formula, symmetry, theory, electron DOS mass [m_0], hole DOS mass [m_0], smallest vertical gap to the next band up among states near the conduction band edge [eV], lightest principal electron mass [m_0], CB to CB+1 separation ΔE at the CBM k-point [eV], smallest principal effective mass of holes [m_0]
InGa2AlO6, Pna21, r²SCAN+rVV10, 0.29, 20.57, 2.17, 0.29, 2.43, 9.30